Simulation summary

| Compound | Space group | Functional | Distance to the next valence band [eV] |
|---|---|---|---|
| orthorhombic PaMgLiS4 | Imma | r²SCAN | 0.07 |
| orthorhombic C4H4O6Pb | P2_12_12_1 | r2SCAN+rVV10 | 0.00 |
| AcHIBr | R3m | r2SCAN+rVV10 | 0.08 |
| Si(SO4)2 | C2/m | r2SCAN+rVV10 | 0.03 |